Simulation summary

SevenNet-l3i5 (machine-learned potential) predicts that FeMgO₂ (Pmmm, No. 47) (remark: doubtful) has a conventional cell volume of 39.44 Å³ and a number of formula units Z of 1.
hybrid DFT (HSE06) gives α-calcium pentafluoroaluminate a conventional cell volume of 370.4 Å³ and a number of atoms in the cell of 28.